Calculated properties

| compound | symmetry | method | total spin moment [μB/formula unit] |
|---|---|---|---|
| cubic CoV | #221 | r2SCAN+SOC | 1.97 |